Calculated properties

Task: estimate the r2SCAN meta-GGA result for gadolinium molybdate [No. 113].
Answer: stiffness coefficient c11 110 GPa, stiffness coefficient c12 43.2 GPa, stiffness coefficient c13 37.6 GPa, stiffness coefficient c33 105 GPa, stiffness coefficient c44 27.0 GPa and stiffness coefficient c66 31.7 GPa

Task: estimate the r2SCAN meta-GGA result for CuAgGa [No. 129].
Answer: perceptual lightness L* 86, colour parameter a* 0.00, b* value 3 and CIELAB chroma C* 3

Task: estimate the MS-PBEl result for wolframite-type scandium orthotantalate [No. 13].
Answer: volume per atom 12.0 Å³ per atom

Task: estimate the r2SCAN meta-GGA result for CrIr₄Ga₃ [No. 123].
Answer: Cr-site μ_spin magnitude (incl. SOC) 2.82 μB

Task: estimate the PET-OMat-S (machine-learned potential) result for InAl₃AsSb₃ [No. 38].
Answer: lowest q = 0 optical phonon frequency ν_opt (minus sign if imaginary) 42.90 cm^-1

Task: estimate the PBEsol+SOC result for Rb2NaSmCl6 [Fm-3m] (on the lattice of Cs2NaSmCl6) (remark: doubtful: so small a gap may close between the k-points).
Answer: computed bandgap energy 0.08 eV

Task: estimate the r2SCAN+U result for SrVO₃ [No. 2].
Answer: d_NN(V–O) 1.71 angstrom and d_NN(Sr–O) 2.50 angstrom

Task: estimate the r2SCAN+rVV10 result for Ba4GeSb4 [P-43n].
Answer: modulus of rigidity (G) 19 GPa and E-modulus 47 GPa

Task: estimate the HSE06 + spin-orbit coupling result for molybdenite (molybdenum(IV) sulfide) [No. 194].
Answer: thermoelectric power of the undoped crystal parallel to the a axis at 900 K -186 μV/K and c-axis Seebeck coefficient α_c (undoped, T = 900 K) 517 μV/K

Task: estimate the r2SCAN meta-GGA result for LaCm₃O₄Cl₄ [No. 38].
Answer: electron effective mass m* 1.80 m_0

Q: What does PBEsol + spin-orbit coupling give for D022 HfGa3 [I4/mmm]?
A: The Drude plasma frequency is 5.3 eV, the rms electron speed at E_F is 0.85 ×10⁶ m/s, the electronic density of states N(E_F) for both spin directions is 0.25 per eV per atom, the electron-phonon interaction constant λ_el-ph is 0.27, the transport e-ph coupling strength (λ_tr) is 0.28 and the energy below which phonons contribute 50% of the transport coupling constant λ_tr is 15 meV.

Task: estimate the r2SCAN+rVV10 result for PbIn₂I₈ [No. 12].
Answer: electron effective mass m* 0.54 m_0